crystal & space group & functional & result \\
\hline
SrNi$_4$Ga$_6$ & #187 & r2SCAN meta-GGA & unscreened Drude plasma energy 4.89 eV; minimum unscreened ħω_p over polarizations 3.43 eV; lowest plasmon excitation energy 14.29 eV; LSPR quality factor −ε′/ε″ (λ = 633 nm) 0.56; solar absorptance of an opaque sample 34 %; daylight transmittance of a 10 nm film 29 % \\
Ba$_2$MgPt$_2$ & #72 & r2SCAN meta-GGA & unscreened Drude plasma energy 2.60 eV; minimum unscreened ħω_p over polarizations 1.56 eV; lowest plasmon excitation energy 6.68 eV; solar absorptance of an opaque sample 55 %; daylight transmittance of a 10 nm film 39 %; hyperbolic bandwidth 0.00 eV \\
Ni3ZnGa3 & R-3m & r2SCAN meta-GGA & unscreened Drude plasma energy 6.69 eV; lowest plasmon excitation energy 14.75 eV; LSPR quality factor −ε′/ε″ (λ = 633 nm) 0.37; solar absorptance of an opaque sample 35 %; daylight transmittance of a 10 nm film 41 %; hyperbolic bandwidth 0.00 eV \\
ScIn$_2$Sn & #123 & r2SCAN meta-GGA & unscreened Drude plasma energy 6.25 eV; lowest plasmon excitation energy 12.88 eV; LSPR quality factor −ε′/ε″ (λ = 633 nm) 0.52; solar absorptance of an opaque sample 28 %; daylight transmittance of a 10 nm film 18 %; hyperbolic bandwidth 0.00 eV \\